Experimentally, KClO3 (P21/m) has a heat capacity of 100.2 J/(mol K) (298 K). Calculations on KClO3 phase II (R3m) with r²SCAN yield a constant-volume heat capacity at 50 K of 35.5 J/(mol K), a constant-volume heat capacity at 100 K of 61.0 J/(mol K), a constant-volume heat capacity at 200 K of 80.5 J/(mol K), a constant-volume heat capacity at 298 K of 93.0 J/(mol K), a constant-volume heat capacity at 600 K of 112.5 J/(mol K) and a constant-volume heat capacity at 1000 K of 119.5 J/(mol K).